{"compound": "InTiF6", "space_group": "P-1, #2", "system": "calculated at 300 K", "method": "r2SCAN+U", "isochoric heat capacity per unit volume [MJ/(m³ K)]": 2.48}
{"compound": "CaV2O6", "space_group": "C2/c", "system": "at 300 K", "method": "DFT-r2SCAN", "isochoric heat capacity per unit volume [MJ/(m³ K)]": 1.89}